Calculated properties

| compound | space group | theory | remark | enthalpy of formation [eV per atom] |
|---|---|---|---|---|
| Rb16MgFe15F48 | Fmmm | r2SCAN+U | - | -2.8 |
| ZrPtNiCu | Pmmm | r2SCAN | - | -0.5 |
| BaPtGa2 | R-3m | HSE06 | doubtful: it includes the strain energy of another functional's geometry | -0.7 |
| CsKYSc8Zr5N16 | P2/m | r2SCAN | - | -1.9 |